DFT results

2D heterostructure SnSe<sub>2</sub>/BiTeCl
functional: HSE06 with r²SCAN's spin-orbit shift
theoretical band gap E<sub>g</sub> of SnSe<sub>2</sub>: 1.45 eV

ZrS3 on Bi2Te3
functional: HSE06 with r²SCAN's spin-orbit shift
theoretical band gap E<sub>g</sub> of ZrS<sub>3</sub>: 2.01 eV